According to r2SCAN+rVV10, Np1 S8 Tl4 Y3 (space group R-3m, no. 166) has a me* of 0.98 m0.
According to r2SCAN+rVV10, C12H7F4I2NO (space group P-1) has a me* of 3.10 m0.